Pd2Nb [Immm, no. 71], at 300 K by r2SCAN meta-GGA -> size of cubic forces relative to harmonic forces in per cent for classical thermal motion 15, Γ_4ph as a percentage of Γ_total for heat-carrying phonons 11, coherence contribution to lattice thermal conductivity in percent 1
CoTa2 [I4/mcm, no. 140], +2% biaxial strain in the (110) plane, other dimensions held by r2SCAN meta-GGA (remark: doubtful: the average over energy may be far from the value at the Fermi level itself, and can even change the other way) -> DOS near E_F (about ±0.2 eV) 0.904 states/eV per atom
WNb3Si2C6 [P3m1, no. 156], substitutional molybdenum impurity at the niobium site (site 1 of 3), 1 in 9 by r2SCAN meta-GGA (remark: doubtful: the average over energy may be far from the value at the Fermi level itself, and can even change the other way) -> DOS near E_F (about ±0.4 eV) 0.425 states/eV per atom
Mn5MgO8 [I-4m2, no. 119] by r2SCAN+U -> in-plane electron effective mass m*_ab 0.98 m₀, electron effective mass along [001] 5.7 m₀
Sn2InSb3 [I4/mmm, no. 139] by r2SCAN+rVV10 -> average Bader charge of In 0.47 e, average Bader charge of Sn 0.37 e, average Bader charge of Sb -0.40 e
Ni18Sc6Ge11 [Immm, no. 71] by r2SCAN meta-GGA -> electronic DOS at the Fermi energy 0.45 per eV per atom
Ge3N4 [P31c], +2.4% uniaxial strain along [11-20], other dimensions held by r2SCAN+D3(BJ) -> E_strained − E_unstrained 7.042 meV per atom, σ (uniaxial, tension positive) 7.562 GPa
body-centered cubic tantalum(110) on orthorhombic platinum monogermanide (011) by r2SCAN+rVV10 -> work of separation (WoS) 3.52 J/m^2, closest atomic contact across the interface 2.55 Å, contact potential difference (CPD) 0.135 eV